Simulation summary

* V$_2$Co$_2$RhPt [Pm, No. 6]: DFT (PBEsol) (remark: doubtful: it relaxed to a cell whose proportions differ from the given one's by over 8%) unit-cell volume 73.58 Å³, number of atoms in the cell 6, volume per atom 12.26 Å³
* BiSb7Te12 [R3m]: PBE+D3(BJ) unit cell volume (hexagonal axes) 1901 Å³, number of atoms in the cell 60, volume per atom 31.68 Å³
* MgMnTe$_2$ [P$\bar{4}$m2, No. 115]: r2SCAN meta-GGA cell volume V (Z = 1) 130.5 Å³, volume per atom 32.62 Å³
* kesterite-type copper magnesium tin sulfide: PET-OMat-S (machine-learned potential) unit-cell volume (16 atoms) 336.6 Å³
* CaP3 [C2/m]: r2SCAN+rVV10 unit cell volume (Z = 4) 319.4 Å³
* Sr$_4$CoP$_3$ [P2$_1$/m, No. 11]: r2SCAN meta-GGA cell volume 449.3 Å³, number of formula units Z 2
* Zn$_3$Cu [P6$_3$/mmc, No. 194]: DFT (PBEsol) cell volume V (Z = 2) 104.0 Å³
* hP12-tungsten diboride [P6$_3$/mmc, No. 194]: PBE+D3 volume of the unit cell 108.4 Å³, number of atoms in the cell 12, volume per atom 9.030 Å³
* Ta$_5$Cr$_2$ [C2/m, No. 12]: MACE-MPA-0 (machine-learned potential) volume of the unit cell (Z = 2) 227.7 Å³
* Cu2CdSiS4 [Pc]: HSE06 hybrid DFT volume of the unit cell 313.1 Å³, number of formula units Z 2
* BiSb$_3$SeTe$_5$ [Cm, No. 8]: PBE+D3(BJ) volume of the conventional unit cell (Z = 2) 624.5 Å³
* ordered K$_{0.5}$Li$_{0.5}$S [P3m1, No. 156]: SevenNet-0+D3(BJ) (machine-learned potential) volume of the unit cell 376.2 Å³, number of atoms in the cell 16
* LaNi2Ga [R-3m]: DFT (PBEsol) conventional cell volume (hexagonal axes, Z = 3) 212.1 Å³
* zinc-blende Si$_{0.5}$Ge$_{0.5}$: GFN1-xTB (tight binding) unit cell volume 185.2 Å³, number of atoms in the cell 8
* portlandite (CaH$_2$O$_2$): r2SCAN+rVV10 conventional cell volume 52.50 Å³, number of formula units Z 1, volume per atom 10.50 Å³
* Li$_4$SrAs$_2$ [R$\bar{3}$m, No. 166]: r2SCAN+rVV10 unit-cell volume (hexagonal axes, 21 atoms) 399.2 Å³
* kagome LuMn$_6$Sn$_6$: DFT (PBE) cell volume (13 atoms) 228.3 Å³
* Mn2PuS4 [Cmcm]: r2SCAN meta-GGA conventional cell volume 544.0 Å³, number of formula units Z 4
* L11 NiCu [R$\bar{3}$m, No. 166]: DFT-LDA unit cell volume (hexagonal axes, 6 atoms) 62.19 Å³
* ScBiV2O8 [I-4m2]: PET-OMat-S (machine-learned potential) conventional cell volume 324.8 Å³, number of atoms in the cell 24, volume per atom 13.53 Å³
* ReTiSe4 [Cmmm]: PET-MAD-S 1.6 (machine-learned potential) unit-cell volume (Z = 2) 260.2 Å³, volume per atom 21.69 Å³
* Ir$_2$CrGaO$_8$ [Immm, No. 71]: DFT (PBEsol) volume of the unit cell (24 atoms) 242.9 Å³, volume per atom 10.12 Å³
* MgRh$_2$Al [P4/mmm, No. 123]: DFT (PBEsol) unit-cell volume 55.31 Å³, number of formula units Z 1
* CaLa$_2$RhO$_6$ [R$\bar{3}$, No. 148]: r2SCAN meta-GGA unit cell volume (hexagonal axes, Z = 3) 408.5 Å³
* Pt3S8 [R-3]: r2SCAN-L volume of the unit cell (hexagonal axes, 33 atoms) 610.1 Å³
* zinc-blende gallium(III) antimonide: DFT-LDA cell volume V 222.3 Å³, number of atoms in the cell 8, volume per atom 27.79 Å³
* ZnIn$_2$O$_2$Se$_2$ [C2, No. 5]: DFT (PBEsol) unit-cell volume 296.0 Å³, number of atoms in the cell 14
* Al$_3$HfRh$_8$ [P3m1, No. 156]: r2SCAN meta-GGA unit-cell volume (Z = 1) 183.3 Å³
* praseodymium orthoaluminate [Pm$\bar{3}$m, No. 221]: r2SCAN meta-GGA unit cell volume (5 atoms) 53.35 Å³, volume per atom 10.67 Å³
* CaCu$_4$Ag [F$\bar{4}$3m, No. 216]: r2SCAN meta-GGA cell volume (Z = 4) 359.0 Å³
* Ga$_2$Al$_2$As$_3$Bi [Fmm2, No. 42]: GFN1-xTB (tight binding) unit cell volume 836.2 Å³, number of atoms in the cell 32
* MgFe$_6$As$_4$ [P$\bar{6}$m2, No. 187]: DFT (PBEsol) volume of the conventional unit cell (11 atoms) 140.3 Å³, volume per atom 12.76 Å³